r²SCAN+rVV10 gives P-phase copper(I) tetrathiomolybdate a formation energy relative to the convex hull of 75 meV per atom, an energy of cohesion of 4.31 eV per atom and a ρ of 3.93 g/cm3.

r²SCAN+rVV10 gives ScHSSe [Cmc21] (remark: doubtful: it includes the strain energy of another functional's geometry) an enthalpy of formation of -1.34 eV per atom.

DFT (LDA) predicts that triclinic NaYbP₂S₆ [P1̄] has an enthalpy of formation of -0.85 eV per atom.

DFT-r2SCAN gives orthorhombic SrCa₅Mg₂ [Immm] a shear modulus G of 9.1 GPa, a Young's modulus of elasticity of 23.5 GPa, a Poisson ratio (ν) of 0.29, a ρ of 1.75 g/cm3, a bulk modulus of 18.3 GPa and a Ranganathan–Ostoja-Starzewski anisotropy index of 0.32.

DFT-HSE06 predicts that Na2PmHoSe4 [P2/m] (remark: 4f levels left out) has a calculated energy band gap of 2.54 eV.

DFT-r2SCAN predicts that tetragonal ZrIn₅ [P4/mmm] has an unscreened Drude plasma frequency ħω_p of 5.37 eV, a lowest bare plasma energy over all polarisations of 4.74 eV, a lowest plasmon excitation energy of 12.13 eV, a plasmonic figure of merit −ε′/ε″ at 633 nm of 0.52, an opaque-surface solar absorptance α_sol of 24 % and a visible transmittance T_vis at a film thickness of 10 nm of 9 %.

DFT-PBEsol predicts that tetragonal Ti₂MnIr₂PdMg₂ [P4̄m2] has a volume of 14.4 A^3/atom.

DFT-r2SCAN gives LaTa5N4 [Pca21] a net magnetic moment μ of 0.00 μ_B/atom.